With r²SCAN, we obtain for tetragonal O4SmV (I41/amd, no. 141) an electron DOS mass m_de of 1.1 m₀, a conduction-band effective DOS at 300 K of 3.1e+19 cm⁻³, an energy offset of the second conduction band from the first of 0.69 eV, a hole eff. mass of 4.3 m₀, a hole density-of-states effective mass of 7.0 m₀ and an effective density of states at the valence band edge at 300 K of 4.7e+20 cm⁻³.
Calculations on monoclinic ClIY (C2/m, no. 12) with r2SCAN+rVV10 yield a hole density-of-states effective mass of 6.3 m₀, an effective density of states at the valence band edge at 300 K of 3.9e+20 cm⁻³ and a ΔE to next VB (same spin) of 0.01 eV.
Calculations on tetragonal HfO4Ti (I41/a, no. 88) (keeping the TiGeO4 lattice) with SevenNet-0 (machine-learned potential) yield a lowest zone-centre optic mode frequency (negative when imaginary) of 100.1 1/cm.
Calculations on rhombohedral V3WZr2 (R-3m, no. 166) with r²SCAN yield a mean interband ε″ (800–2500 nm) of 48.
Calculations on Tl2NiCrF6 (I4/mmm) with r2SCAN+U yield an AFM–PM transition temperature T_N of 123 K, a mean-field transition temperature T_MF of 181 K, a Weiss temperature of -99 K, an energy span of the magnon dispersion of 48 meV, a max. magnon speed of 8.9 km s⁻¹ and a min. magnon speed of 6.9 km s⁻¹.
With r²SCAN, we obtain for KBa2TcO6 (P21/c) a size of the Ba NMR quadrupolar coupling C_Q of 37.8 MHz, a highest pure quadrupole resonance frequency of barium of 18.9 MHz, a principal component of the electric field gradient at the technetium site of -0.83 ×10²¹ V/m², a quadrupole asymmetry parameter for technetium of 0.23, a size of the Tc NMR quadrupolar coupling C_Q of 2.59 MHz and a highest pure quadrupole resonance frequency of technetium of 0.430 MHz.
With HSE06, we obtain for triclinic Ag3NaSe6Ti2 (P1, no. 1) a calculated minimum direct band gap of 1.24 eV.
With r2SCAN+rVV10, we obtain for Tl2AgSrBr5 (Cmc21) a hull distance of 27 meV atom⁻¹, a cohesive energy (E_coh) of 3.23 eV atom⁻¹, a density of 5.80 g/cm^3 and a formation energy E_f calculated with spin–orbit coupling (SOC) of -1.274 eV atom⁻¹.
Calculations on Sr2AgAu4Ga3 (P-4m2) with r²SCAN yield an intensity reflection coefficient at 450 nm of 66 %, an intensity reflection coefficient at 550 nm of 71 %, an intensity reflection coefficient at 633 nm of 73 % and an intensity reflection coefficient at 650 nm of 73 %.
Calculations on tetragonal Fe2Ni3Pd (P4/mmm, no. 123) with SevenNet-l3i5 (machine-learned potential) yield a heat of formation of -0.09 eV atom⁻¹.
Calculations on FeRuIrAl (F-43m) with r²SCAN yield a total magnetic moment per atom of 1.03 μB/atom.
Calculations on the monoclinic MnTe3V (10-2) surface (P21/m, no. 11) with r²SCAN yield a surface energy per unit area of 0.31 J/m².
With r2SCAN+rVV10, we obtain for the zinc-blende ZnTe (110)/cubic MgS (100) interface an ideal work of separation (W_sep) of 0.24 J/m², a minimum interfacial distance of 3.28 Å and an interface dipole potential step ΔV of -0.13 eV.
Calculations on the hexagonal Hf3Al3C5 (0001)/cubic TiN (100) interface, coincidence cell 2 with r2SCAN+rVV10 yield an ideal work of separation (W_sep) of 2.16 J/m², a minimum interfacial distance of 1.93 Å and a contact potential difference Φ(Hf3Al3C5) − Φ(TiN) of -0.00241 eV.
Calculations on Nd3NbO7 (Pnma) with r²SCAN yield a phonon free energy at 50 K of 58 meV atom⁻¹, a phonon free energy at 100 K of 56 meV atom⁻¹, a phonon free energy at 200 K of 45 meV atom⁻¹, a phonon free energy at 298 K of 25 meV atom⁻¹, a phonon free energy at 600 K of -71 meV atom⁻¹ and a phonon free energy at 1000 K of -256 meV atom⁻¹.
Calculations on hexagonal C2Hf4SZn (P-6m2, no. 187) with r²SCAN yield an interband imaginary permittivity ε″ at 0.5 eV of 23, an interband imaginary permittivity ε″ at 0.75 eV of 18, an interband imaginary permittivity ε″ at 1 eV of 33, an interband imaginary permittivity ε″ at 1.25 eV of 27, an interband imaginary permittivity ε″ at 1.5 eV of 20 and an interband imaginary permittivity ε″ at 2 eV of 14.
Calculations on monoclinic Cr3Mn13O32 (C2/m, no. 12) with r2SCAN+U yield a calculated bandgap energy of 0.56 eV.
Calculations on MgIr2Si2 (P4/nmm) with r²SCAN yield an atomic volume of 15.7 A^3/atom.
With r2SCAN+rVV10, we obtain for orthorhombic SeSi (Cmc21, no. 36) a Si phonon band center of 352 1/cm and a Se phonon band center of 138 1/cm.
With Boltzmann equation in the hybrid HSE06, we obtain for monoclinic CuNaO2 (C2/m, no. 12) (temperature: 300) a direction-averaged lattice thermal conductivity κ_lat at 300 K from the HSE06 phonon BTE of 17.07 W/m-K, a lowest principal lattice thermal conductivity κ_lat at T = 300 K with the HSE06 hybrid functional of 4.09 W/m-K, a lattice thermal conductivity anisotropy κ_max/κ_min at 300 K (HSE06) of 9.6, a mean relative phonon linewidth at 300 K (HSE06) of 2.1 % and a relative coherence contribution to the lattice thermal conductivity at 300 K (BTE, HSE06) of 1.58 %.
Calculations on Hf2RuZn (P4/mmm) with r²SCAN yield a CIELAB lightness L* of 78, a colour parameter a* of 0.00, a b* value of 3 and a C* (CIELAB color) of 3.
With MACE-MPA-0 (machine-learned potential), we obtain for Ta12Cu3Ni (I4/mmm) a heat of formation of 0.06 eV atom⁻¹.
With r²SCAN, we obtain for monoclinic Ca2F8SrZn (P2/m, no. 10) a hole effective mass at 10° from the normal to the ab plane of 19 m₀, a hole mass 10° off the a-axis of 34 m₀ and a hole mass along the b-axis of 45 m₀.
With r2SCAN+U, we obtain for monoclinic CoO8P2Sn (P21/m, no. 11) a Co spin moment magnitude (with SOC) of 2.59 Bohr magnetons.